1. YScMg4 [F-43m]: r2SCAN average QTAIM charge of Y 1.16 e, average QTAIM charge of Sc 1.03 e
2. Rh2AuGa2 [P4/mbm]: r2SCAN average QTAIM charge of Rh -0.49 e, average QTAIM charge of Au -0.27 e, average QTAIM charge of Ga 0.62 e
3. Rh3Cu4 [I4/mmm]: r2SCAN average QTAIM charge of Rh -0.13 e, average QTAIM charge of Cu 0.10 e
4. Ba2CdB6O12 [R-3]: r2SCAN average QTAIM charge of Ba 1.69 e, average QTAIM charge of Cd 1.41 e, average QTAIM charge of B 2.41 e, average QTAIM charge of O -1.60 e
5. C12H11ClN4O [P-1]: r²SCAN+rVV10 average QTAIM charge of C 0.40 e, average QTAIM charge of H 0.17 e, average QTAIM charge of O -1.20 e, average QTAIM charge of N -1.30 e, average QTAIM charge of Cl -0.23 e
6. Er5Tl3 [I4/mcm]: r2SCAN average QTAIM charge of Er 1.30 e, average QTAIM charge of Tl -2.11 e
7. InSn3Te4 [P4/mmm]: r²SCAN+rVV10 average QTAIM charge of In 0.66 e, average QTAIM charge of Sn 0.69 e, average QTAIM charge of Te -0.68 e
8. AlC4N2H4Br3 [C2/c]: r²SCAN+rVV10 average QTAIM charge of Al 2.42 e, average QTAIM charge of C 0.55 e, average QTAIM charge of N -1.44 e, average QTAIM charge of H 0.14 e, average QTAIM charge of Br -0.77 e